1. wurtzite aluminum nitride, substitutional Zr on the Al site next to a N vacancy defect: HSE06 (remark: shallow levels aren't counted) maximum stable defect charge q 3 e, lowest charge at which the defect is stable -2 e
2. hafnium oxide (HfO2) (space group Pca2_1), oxygen divacancy: HSE06 (remark: shallow levels aren't counted) maximum stable defect charge q 4 e, lowest charge at which the defect is stable -4 e